First-principles data

With r2SCAN+rVV10, we obtain for Cr$_3$Si (111)/ZrS$_2$ (0001) (remark: this method failed a lab check: work of separation) a work of separation of 2.37 J/m².